Computed values

[rev-vdW-DF2] orthorhombic Ni₁₀As₂Te₃Se (space group Amm2, no. 38): volume of the unit cell = 504.7 Å³, number of formula units Z = 2
[SCAN] orthorhombic K₂PbPBr (space group Cmmm, no. 65): volume of the unit cell = 352.3 Å³, number of formula units Z = 2
[r2SCAN] Ti₃CuC₂ MAX phase: volume of the unit cell = 144.2 Å³, number of atoms in the cell = 12, volume per atom = 12.02 Å³
[PBEsol] tetragonal Pb₂TiTaO₆ (space group P4/mmm, no. 123): volume of the unit cell (10 atoms) = 127.1 Å³